Compound & Symmetry & System & Method & Remark & Result \\
\hline
Mg3Cu3In & R-3m & cell parameters taken from Mg3Rh3In & DFT (r2SCAN) & - & resistivity from phonons at 300 K (in the basal plane) 6.870 μΩ cm; resistivity from phonons at 300 K (along c) 10.27 μΩ cm; electron-phonon coupling constant λ 0.366; electrons' mean free path at 300 K 13.07 nm \\
TiRhSi & P6_3/mmc & - & DFT (r2SCAN) & - & resistivity from phonons at 300 K (in the basal plane) 46.20 μΩ cm; resistivity from phonons at 300 K (along c) 14.35 μΩ cm; electron-phonon coupling constant λ 0.746; electrons' mean free path at 300 K 3.446 nm \\
LiIr & P-6m2 & - & DFT (PBEsol) & - & resistivity from phonons at 300 K (in the basal plane) 6.081 μΩ cm; electron-phonon coupling constant λ 0.341 \\
Rh3Pd & I4/mmm & - & DFT (r2SCAN) & - & resistivity from phonons at 300 K (in the basal plane) 9.173 μΩ cm; resistivity from phonons at 300 K (along c) 13.69 μΩ cm; electron-phonon coupling constant λ 0.430; electrons' mean free path at 300 K 5.396 nm \\
Sr2YS3 & P-3m1 & - & DFT (r2SCAN) & - & resistivity from phonons at 300 K (in the basal plane) 28.38 μΩ cm; resistivity from phonons at 300 K (along c) 139.6 μΩ cm; electron-phonon coupling constant λ 0.266; electrons' mean free path at 300 K 8.192 nm \\
BaSrCuGa & R3m & - & DFT (r2SCAN) & doubtful & resistivity from phonons at 300 K (in the basal plane) 68.35 μΩ cm; resistivity from phonons at 300 K (along c) 297.8 μΩ cm; electron-phonon coupling constant λ 0.267; electrons' mean free path at 300 K 6.208 nm \\
Pt2NiSi6 & P-3m1 & - & DFT (r2SCAN) & - & resistivity from phonons at 300 K (in the basal plane) 19.93 μΩ cm; resistivity from phonons at 300 K (along c) 29.30 μΩ cm; electron-phonon coupling constant λ 0.418; electrons' mean free path at 300 K 8.657 nm \\
WPt3 & P6_3/mmc & - & DFT (r2SCAN) & - & resistivity from phonons at 300 K (in the basal plane) 17.89 μΩ cm; resistivity from phonons at 300 K (along c) 57.35 μΩ cm; electron-phonon coupling constant λ 0.347; electrons' mean free path at 300 K 7.073 nm \\
Ti4Al & I4/m & - & DFT (PBEsol) & doubtful & resistivity from phonons at 300 K (in the basal plane) 108.2 μΩ cm; resistivity from phonons at 300 K (along c) 131.9 μΩ cm; electron-phonon coupling constant λ 0.868; electrons' mean free path at 300 K 1.183 nm \\
NbNiGe & P4/nmm & cell parameters taken from ZrNiGe & DFT (r2SCAN) & - & resistivity from phonons at 300 K (in the basal plane) 66.68 μΩ cm; resistivity from phonons at 300 K (along c) 76.14 μΩ cm; electron-phonon coupling constant λ 0.633; electrons' mean free path at 300 K 2.185 nm \\
Ta4NbVC3 & P3m1 & - & DFT (r2SCAN) & - & resistivity from phonons at 300 K (in the basal plane) 23.85 μΩ cm; resistivity from phonons at 300 K (along c) 22.96 μΩ cm; electron-phonon coupling constant λ 0.226; electrons' mean free path at 300 K 12.99 nm \\